DFT results

Compound, Symmetry, Case, Method, Remark, Cell spin magnetic moment [μB], Largest on-site spin moment [μB]
In4TeSe2S, "P3m1, No. 156", "Pb_{In} center (site 1 of 4), 1 in every 16 substituted", PBE+D3(BJ), "doubtful: the moment doesn't fit the electron count, so bands are partly filled on this k-mesh", 0.667, 0.073
Mg4ZrN4, P-43m, "Cu substituting for Mg (site 2 of 2), 1 in 16", DFT (PBE), -, 0.999, 0.164
MnHfO3, "R3c, No. 161", "Au_{Mn} center, 1 in every 8 substituted", DFT-LDA, -, 4, 3.751
Pb2ZrTiO6, P4mm, "Cu substituting for Pb (site 2 of 2), 1 in 6", DFT (PBEsol), -, 1, 0.539
galaxite (MnAl2O4), -, "neutral V_{O} center, 56-atom supercell", DFT (PBE), -, 0.000, 3.901
Al2PAs, "P3m1, No. 156", "neutral V_{As} center, (0001)-oriented, in-plane biaxial strain of +1.2%, supercell size 36 atoms", DFT (PBE), "doubtful: the moment doesn't fit the electron count, so bands are partly filled on this k-mesh", 0.776, 0.031
Ba2SrSn3O9, "P4/mmm, No. 123", "substitutional vanadium on the tin site (site 1 of 2), 1 in every 6 substituted", DFT (PBEsol), "doubtful: the moment doesn't fit the electron count, so bands are partly filled on this k-mesh", 0.877, 0.824
SnGeSi10, "Cm, No. 8", "neutral V_{Si} center (site 2 of 6), 36-atom supercell", PBE0, -, 0.000, 0.000
Ti3HfCN3, "R3m, No. 160", "substitutional vanadium on the titanium site (site 1 of 3), biaxial ε∥ = +4.5% on (0001), doping level 1/12", DFT (PBEsol), doubtful, 0.849, 0.918
Li2TaNbO6, "R3, No. 146", "Mg_{Li} center (site 1 of 2), 1 in every 8 substituted", DFT (PBE), doubtful, 0.201, 0.059
In5PAs3Sb, "Cm, No. 8", "neutral V_{As} center (site 2 of 3), 30-atom supercell", mBJ, doubtful, 0.250, 0.027
GaS, -, "Pb_{Ga} center in a sheet, 1 in every 18 substituted", PBE+D3(BJ), "doubtful: the moment doesn't fit the electron count, so bands are partly filled on this k-mesh", 0.513, 0.072